Computed values

W3MoSe4Te4 in Pm, +1.5% biaxial strain in the (001) plane | r2SCAN+D3(BJ) | cell length a 6.195 angstrom | b 3.435 angstrom | lattice parameter c 13.75 angstrom | density 8.362 g/cc | mean nearest-neighbour (NN) spacing 2.631 angstrom | smallest first-neighbour distance of tungsten 2.513 angstrom
Cs₂SrH₄ in I4/mmm, #139, same cell size and shape as Cs₂CaH₄ | DFT (r2SCAN) | theoretical band-gap energy 3.2 eV
Rb4KZn3F12 in Im-3m | DFT (r2SCAN) | atomic volume 15 Å³/atom
AcB2O4Br in P-1 | DFT (r2SCAN) | E_f -2.9 eV/atom
F4̄3m BN(110) deposited on Pnma ScAlO₃(001) | r2SCAN+rVV10 | work of separation 1.79 J/m2 | shortest film–substrate distance 1.50 angstrom | interface dipole barrier 1.35 eV
Ti₃NiIr₂ZnAl₂ in Amm2, #38 | DFT (r2SCAN) | electric field gradient Vzz at Ni 3.28 ×10²¹ V/m² | nickel electric field gradient (EFG) asymmetry parameter 0.20 | Ni quadrupolar coupling constant CQ (absolute value) 12.8 MHz | highest ν_NQR(Ni) 6.46 MHz | electric field gradient Vzz at Zn 3.92 ×10²¹ V/m² | zinc electric field gradient (EFG) asymmetry parameter 0.34
CdI2-type nickel dioxide, uniaxially strained by -1.6% along [11̄00] | rVV10 (remark: doubtful: it relaxed to a cell whose proportions differ from the given one's by over 8%) | atomic volume 10 Å³/atom
Fe0.5Mn0.5B4 in Pnnm, random alloy | DFT (r2SCAN) | atomic volume 7 Å³/atom
C₂₄H₄₀N₂O₁₂ in P1̄, #2 | r2SCAN+rVV10 | C 2p orbital occupancy per atom 2.7 | normalized first moment of the occupied C 2p projected density of states about the VBM -5.32 eV | H 1s orbital occupancy per atom 0.6 | normalized first moment of the occupied H 1s projected density of states about the VBM -6.21 eV | O 2p orbital occupancy per atom 4.8 | normalized first moment of the occupied O 2p projected density of states about the VBM -4.12 eV
LaNb₂Al₄(100) slab in I4/mmm, #139, film thickness 3.5 Å | r2SCAN+SOC | γ_surf 1.8 J/m2
MnSiO3 in Pbcn | hybrid DFT (HSE06) | maximum magnitude of the atomic-sphere moment μ(Mn) 4.24 Bohr magnetons
Y2Hf2N3 in R-3m | DFT (r2SCAN) (remark: the magnetic order is undecided) | maximum magnetic moment on an individual atom 0.07 Bohr magnetons | saturation magnetisation μ_0M_s 0.06 T | magnitude of the spin polarisation of the Fermi-level density of states 9 %
Mn₂Pd₂Au₃ in C2/m, #12 | DFT (r2SCAN) | E_f -0.4 eV/atom
Pm3̄m MgAg(110) deposited on I4/mcm Mo₅Si₃(100) | r2SCAN+rVV10 | work of separation 2.65 J/m2 | shortest film–substrate distance 2.67 angstrom | work function of MgAg minus that of Mo₅Si₃ -0.170 eV
La2PtSi in P21/m | DFT (r2SCAN) | electronic DOS at the Fermi energy 0.50 per eV per atom
Sc₅Te₃ in Pnma, #62 | DFT (r2SCAN) | density 5.49 g/cc | energy relative to competing phases 46 meV atom⁻¹ | cohesive energy (E_coh) 4.35 eV/atom | DOS at EF 0.74 per eV per atom